Simulation summary

Calculations on AgCoHf₄ (P4/mmm) with r2SCAN yield an energy above hull of 22 meV/atom, a cohesive energy of 5.68 eV/atom, a states at Fermi level of 0.54 per eV per atom, an unenhanced Sommerfeld coefficient of 7.68 mJ/(mol K²), a density of 12.74 g/cm³ and a formation energy with spin-orbit coupling of -0.171 eV/atom. With r2SCAN, we obtain for ZnNiCa₂ (Amm2) an energy above hull of 23 meV/atom, a cohesive energy of 2.74 eV/atom, a states at Fermi level of 0.56 per eV per atom, an unenhanced Sommerfeld coefficient of 5.32 mJ/(mol K²) and a density of 3.55 g/cm³.